{"compound": "YPtCuSi2", "space_group": "I-4m2", "method": "DFT-r2SCAN", "single-crystal elastic constant C11 [GPa]": 230, "single-crystal elastic constant C12 [GPa]": 72.1, "single-crystal elastic constant C13 [GPa]": 116, "single-crystal elastic constant C33 [GPa]": 252, "single-crystal elastic constant C44 [GPa]": 82.5, "single-crystal elastic constant C66 [GPa]": 52.0}
{"compound": "CdZnSe2", "space_group": "Cm", "method": "r2SCAN+rVV10 and r2SCAN", "single-crystal elastic constant C11 [GPa]": 98.9, "single-crystal elastic constant C12 [GPa]": 37.0, "single-crystal elastic constant C13 [GPa]": 46.0, "single-crystal elastic constant C22 [GPa]": 92.1, "single-crystal elastic constant C23 [GPa]": 49.1, "single-crystal elastic constant C33 [GPa]": 90.1}
{"compound": "AuSbO4", "space_group": "C2/c", "method": "DFT-r2SCAN", "single-crystal elastic constant C44 [GPa]": 26.4, "single-crystal elastic constant C55 [GPa]": 17.7, "single-crystal elastic constant C66 [GPa]": 51.2, "single-crystal elastic constant C15 [GPa]": 2.7, "single-crystal elastic constant C25 [GPa]": 5.8, "single-crystal elastic constant C35 [GPa]": -10.9}
{"compound": "LiMo2SbO8", "space_group": "C2/c", "method": "DFT-r2SCAN", "single-crystal elastic constant C11 [GPa]": 116, "single-crystal elastic constant C12 [GPa]": 36.3, "single-crystal elastic constant C13 [GPa]": 28.4, "single-crystal elastic constant C22 [GPa]": 128, "single-crystal elastic constant C23 [GPa]": 37.6, "single-crystal elastic constant C33 [GPa]": 144}